Calculated properties

formula	method	centre of the filled Ru d states [eV]
WC-type RuB	r²SCAN	-3.64